{"compound": "CrRh4NiAl2", "space_group": "#123", "method": "DFT (PBEsol)", "conventional cell volume [Å³]": 103.5, "number of formula units Z": 1}
{"compound": "rock salt yttrium antimonide", "space_group": "#225", "method": "DFT (PBEsol)", "conventional cell volume [Å³]": 229.2, "number of atoms in the cell": 8, "volume per atom [Å³]": 28.64}
{"compound": "NaLiTiF6", "space_group": "#149", "method": "WC", "conventional cell volume [Å³]": 105.2, "number of atoms in the cell": 9, "volume per atom [Å³]": 11.69}
{"compound": "ordered Hf0.75Ti0.25S2", "space_group": "#115", "method": "MACE-MPA-0+D3(BJ) (machine-learned potential)", "conventional cell volume (12 atoms) [Å³]": 231.9}